DFT results

MgCo2SbO6 in R3 / r2SCAN+U / gap slope with pressure 1.7 meV/GPa / calculated gap slope with log volume -0.30 eV / calculated least direct gap slope with log volume 0.01 eV / log moment slope with log volume 0.96 / hydrostatic bulk modulus 175 GPa
In2WO6 in Pnnm / r2SCAN / gap slope with pressure 12.9 meV/GPa / calculated gap slope with log volume -1.38 eV / calculated least direct gap slope with log volume -1.38 eV / hydrostatic bulk modulus 107 GPa
DyWO$_4$Cl in C2/m, #12 / r2SCAN (remark: 4f levels left out) / gap slope with pressure 4.1 meV/GPa / calculated gap slope with log volume -0.33 eV / calculated least direct gap slope with log volume -1.08 eV / hydrostatic bulk modulus 79.0 GPa
orthorhombic caesium calcium iodide / r2SCAN+rVV10 / gap slope with pressure -1.3 meV/GPa / calculated gap slope with log volume 0.02 eV / hydrostatic bulk modulus 17.6 GPa